When Li2TlPO4 (space group No. 121) (-1% uniaxial deformation along [100]) is calculated with r²SCAN, the lowest optical phonon frequency at Γ (imaginary shown as negative) is 49.48 cm^-1.
We ran GGA-PBEsol on AuCuCoSn (space group No. 156) and found that its lowest optical phonon frequency at Γ (imaginary shown as negative) is 103.5 cm^-1, its ρ_ph(300 K) in the ab plane is 23.15 μΩ·cm, its ρ_ph(300 K) along c is 35.54 μΩ·cm, its e-ph coupling constant is 0.325 and its electron mean free path (EMFP) at room temperature is 5.181 nm.
We ran PET-OMat-S (machine-learned potential) on Pd5AgTe (space group No. 123) and found that its lowest optical phonon frequency at Γ (imaginary shown as negative) is 84.40 cm^-1.
When TiRuAl2 (space group No. 216) is calculated with PET-MAD-S 1.6 (machine-learned potential), the lowest optical phonon frequency at Γ (imaginary shown as negative) is 173.4 cm^-1, the lattice thermal conductivity (κ_xx + κ_yy + κ_zz)/3 at room temperature is 11.83 W/m-K and the Tr(κ_L)/3 at room temperature with zero isotopic mass variance is 12.17 W/m-K.
We ran rVV10 on Mo3S5Se (space group Cm) and found that its lowest optical phonon frequency at Γ (imaginary shown as negative) is 77.49 cm^-1.
We ran LDA on ScBiS2 (space group No. 15) (-2.4% uniaxial deformation along [010]) and found that its lowest optical phonon frequency at Γ (imaginary shown as negative) is 42.14 cm^-1.
We ran GGA-PBEsol on TiIr (space group No. 62) and found that its lowest optical phonon frequency at Γ (imaginary shown as negative) is 83.91 cm^-1, its e-ph coupling constant is 0.639 and its electron mean free path (EMFP) at room temperature is 2.872 nm.
We ran rVV10 on As4S3O (space group No. 1) (+1.5% isotropic strain within the (001) plane) and found that its lowest optical phonon frequency at Γ (imaginary shown as negative) is 49.89 cm^-1.
When In2TeS4 (space group No. 12) (-1.5% isotropic strain within the (001) plane) is calculated with r²SCAN+D3(BJ), the lowest optical phonon frequency at Γ (imaginary shown as negative) is -43.63 cm^-1.
When Ta2GeSi3 (space group P4/nmm) is calculated with PET-OMAD-S (machine-learned potential), the lowest optical phonon frequency at Γ (imaginary shown as negative) is 110.3 cm^-1.
When RuPb4P4 (space group P1) is calculated with MACE-MPA-0 (machine-learned potential), the lowest optical phonon frequency at Γ (imaginary shown as negative) is 38.73 cm^-1.
We ran SOGGA on FeCo2Ga (space group No. 225) and found that its lowest optical phonon frequency at Γ (imaginary shown as negative) is 225.5 cm^-1.
When Sr2GeI6 (space group No. 166) is calculated with optB88-vdW, the lowest optical phonon frequency at Γ (imaginary shown as negative) is 18.94 cm^-1.
When ordered ZrRhGa0.5Al0.5 (space group No. 187) is calculated with GGA-PBEsol, the lowest optical phonon frequency at Γ (imaginary shown as negative) is 88.65 cm^-1.
We ran r²SCAN on Y2ZnGeO6 (space group R-3) and found that its lowest optical phonon frequency at Γ (imaginary shown as negative) is 77.73 cm^-1.
When ordered Cd0.5Hg0.25Zn0.25S (space group No. 38) is calculated with r²SCAN, the lowest optical phonon frequency at Γ (imaginary shown as negative) is 24.41 cm^-1, the lattice thermal conductivity (κ_xx + κ_yy + κ_zz)/3 at room temperature is 1.982 W/m-K and the Tr(κ_L)/3 at room temperature with zero isotopic mass variance is 2.019 W/m-K.
We ran optB88-vdW on LiTaTe2 (space group No. 194) and found that its lowest optical phonon frequency at Γ (imaginary shown as negative) is 31.41 cm^-1.
When RuIn3 (space group No. 136) (+2% isotropic strain within the (110) plane) is calculated with GGA-PBEsol, the lowest optical phonon frequency at Γ (imaginary shown as negative) is 44.88 cm^-1.
We ran GGA-PBEsol on Au4PdSn3 (space group Pmm2) and found that its lowest optical phonon frequency at Γ (imaginary shown as negative) is 22.24 cm^-1.
When Cu3TaSe2Te2 (space group No. 35) is calculated with r²SCAN, the lowest optical phonon frequency at Γ (imaginary shown as negative) is 66.50 cm^-1, the lattice thermal conductivity (κ_xx + κ_yy + κ_zz)/3 at room temperature is 4.122 W/m-K and the Tr(κ_L)/3 at room temperature with zero isotopic mass variance is 4.161 W/m-K.
We ran r²SCAN on A-type yttrium(III) oxide and found that its lowest optical phonon frequency at Γ (imaginary shown as negative) is 140.8 cm^-1.
We ran r²SCAN on ordered In0.2Al0.8P0.4As0.6 (space group No. 160) and found that its lowest optical phonon frequency at Γ (imaginary shown as negative) is 44.74 cm^-1, its lattice thermal conductivity (κ_xx + κ_yy + κ_zz)/3 at room temperature is 27.43 W/m-K, its phonon thermal conductivity κ_ph in the plane normal to c at room temperature is 35.93 W/m-K and its Tr(κ_L)/3 at room temperature with zero isotopic mass variance is 27.45 W/m-K.
We ran PET-OMAD-S (machine-learned potential) on SrPdAg4 (space group No. 187) and found that its lowest optical phonon frequency at Γ (imaginary shown as negative) is 54.69 cm^-1.
We ran r²SCAN on ordered In0.75Ga0.25Sb0.25As0.75 (space group No. 38) and found that its lowest optical phonon frequency at Γ (imaginary shown as negative) is 43.30 cm^-1.